DFT results

Li2ScO2F (Pmmn)
functional: DFT-r2SCAN
energy separation between the two highest valence bands: 0.18 eV

HfTi5N5 (No. 12)
functional: DFT-r2SCAN
average vibrational frequency of the hafnium atoms: 163 cm⁻¹
average vibrational frequency of the titanium atoms: 261 cm⁻¹
average vibrational frequency of the nitrogen atoms: 533 cm⁻¹

amorphous Zn41In32Si27 oxide
functional: r²SCAN with HSE06's shift
remark: a learned potential made the glass
refractive index n at λ = 633 nm: 1.861

amorphous Co–Hf–Ni–Fe (53 at.% Co, 18 at.% Hf, 17 at.% Ni and 12 at.% Fe)
functional: DFT-r2SCAN
remark: a learned potential made the glass
dens.: 10.4 g/cm3